Calculated properties

r2SCAN run on Nb6Mg3O11 (P-3m1) finished: unit cell volume (Z = 1) = 236.6 Å³, volume per atom = 11.83 Å³
HSE06 run on Al3Ga2PSb2As2 (C2) finished: unit cell volume (40 atoms) = 986.0 Å³, volume per atom = 24.65 Å³